{"formula": "PdF2", "sg": "P21/c", "xc": "r²SCAN", "hole density-of-states effective mass [m_0]": 4.2, "300 K effective density of valence-band states N_V [cm⁻³]": 2.1e+20, "valence-band separation E_v1 − E_v2 [eV]": 0.04}
{"formula": "orthorhombic AgClO4·H2O", "sg": "Pbca, No. 61", "xc": "r2SCAN+rVV10", "hole density-of-states effective mass [m_0]": 8.3, "300 K effective density of valence-band states N_V [cm⁻³]": 6e+20, "valence-band separation E_v1 − E_v2 [eV]": 0.00}